We ran r2SCAN meta-GGA on Cd₂LaSi₂ in I4/mmm, #139 and found that its calculated density is 6.12 g/cc and its N(E_F) is 0.38 per eV per atom.
When Na2(N3)F in R-3m is calculated with r2SCAN meta-GGA, the calculated density is 2.25 g/cc, the decomposition energy ΔE_d (compound minus competing phases) is 17 meV/atom and the cohesive energy (E_coh) is 3.95 eV per atom.
We ran r2SCAN meta-GGA on Na₃Cu₂P₃O₁₂ in C2/c, #15 and found that its calculated density is 3.47 g/cc, its decomposition energy ΔE_d (compound minus competing phases) is 74 meV/atom and its cohesive energy (E_coh) is 4.68 eV per atom.
We ran r²SCAN+U on FeNiAgF₆ in P4₂nm, #102 and found that its calculated density is 4.81 g/cc and its decomposition energy ΔE_d (compound minus competing phases) is 53 meV/atom.